DFT results

1. CO₆SnZn₂ [P2₁/m]: r2SCAN+rVV10 net magnetic moment μ 0.0 μ_B/atom
2. La2Co3As4 [P-4m2]: r2SCAN meta-GGA net magnetic moment μ 0.1 μ_B/atom